{"compound": "layered Li2MnO3", "space_group": "C2/m, #12", "method": "PBE+U", "unit cell volume [Å³]": 205.9, "number of atoms in the cell": 24}